## MnZnGa4O8 (F-43m, cubic)
hybrid DFT (HSE06) results
volume of the conventional unit cell (56 atoms): 594.5 Å³

## CsUNbO6 (P21/c, monoclinic)
DFT (r2SCAN) results
volume of the conventional unit cell: 685.1 Å³
number of formula units Z: 4

## Lu2TeS (R3m, rhombohedral)
DFT-PBEsol results
volume of the conventional unit cell (hexagonal axes): 265.7 Å³
number of formula units Z: 3

## Pb2CGe (R3m, rhombohedral)
DFT-PBE results
volume of the conventional unit cell (hexagonal axes): 636.9 Å³
number of formula units Z: 6
volume per atom: 26.54 Å³

## DyHfN2 (R-3m, rhombohedral)
DFT (r2SCAN) results
volume of the conventional unit cell (hexagonal axes, Z = 3): 154.1 Å³

## CaO4H4(O2) (P-1)
DFT (r2SCAN) results
volume of the conventional unit cell (11 atoms): 101.8 Å³
volume per atom: 9.250 Å³

## KHfPBr2 (P-6m2, hexagonal)
DFT-PBEsol results
volume of the conventional unit cell: 151.3 Å³
number of formula units Z: 1

## Bi4Te2Se (R-3m, rhombohedral)
r2SCAN+D4 results
volume of the conventional unit cell (hexagonal axes, 21 atoms): 710.6 Å³

## tantala (Ta2O5) (Pmm2, orthorhombic)
PET-MAD-S 1.6 (machine-learned potential) results
volume of the conventional unit cell (14 atoms): 173.7 Å³

## Cd2HgZnTe4 (Pm, monoclinic)
DFT (r2SCAN) results
volume of the conventional unit cell: 268.6 Å³
number of atoms in the cell: 8

## Zn2Ge2P3Sb (C2, monoclinic)
hybrid DFT (HSE06) results
volume of the conventional unit cell: 352.2 Å³
number of atoms in the cell: 16
volume per atom: 22.01 Å³

## TiNbSi (P-62m, hexagonal)
DFT (r2SCAN) results
volume of the conventional unit cell: 142.6 Å³
number of atoms in the cell: 9
volume per atom: 15.84 Å³